Computed values

1. ZnInAlSnN$_4$ [Pc], V$_{N}$: the study of a defect in DD-RSH-CAM (on r2SCAN's structures) ΔE between deepest V$_{anion}$ level and nearest band edge (DD-RSH-CAM) 0.55 eV
2. Zn$_8$Ga$_4$TaSb$_3$N$_{16}$ [P$\bar{4}$], V$_{N}$: a hydrogen-like model (on r2SCAN's band mass) (remark: a hydrogen-like estimate) ΔE between deepest V$_{anion}$ level and nearest band edge (DD-RSH-CAM) 0.02 eV, depth of the defect donor level below the conduction band edge (DD-RSH-CAM functional) 0.02 eV